Computed values

Sc2Mn3Sn in C2/m by DFT-r2SCAN (remark: another spin order may be lower) -> magnetic moment 10.20 μB/formula unit
silver indium molybdenum oxide AgInMo2O8 in #5 by DFT-HSE06 -> magnetic moment 0.00 μB/formula unit
Pb31MnSe32 in Pm-3m by r²SCAN+rVV10 -> magnetic moment 0.00 μB/formula unit
barium ruthenium tantalum oxide Ba2RuTaO6 in #123 by DFT-PBE (remark: another spin order may be lower) -> magnetic moment 1.01 μB/formula unit
silver zinc gallium sulfide AgZn2GaS4 in #31 by r²SCAN+rVV10 -> magnetic moment 0.00 μB/formula unit
cinnabar HgTe by r²SCAN+D4 -> magnetic moment 0.00 μB/formula unit
lanthanum magnesium oxide La3MgO in #221 by DFT-r2SCAN -> magnetic moment 0.00 μB/formula unit
cerium gold silicide CeAu6Si2 in #123 by DFT-HSE06 (remark: another spin order may be lower) -> magnetic moment 1.12 μB/formula unit
Fe14AlSi in P4/mmm by DFT-r2SCAN -> magnetic moment 35.45 μB/formula unit
SrRaSi2N4 in #14 by r²SCAN+rVV10 -> magnetic moment 0.00 μB/formula unit
BaInIO6 in P312 by DFT-r2SCAN -> magnetic moment 0.00 μB/formula unit
Mn2BaAs2O in #123 by AM05+U+SOC -> magnetic moment 0.00 μB/formula unit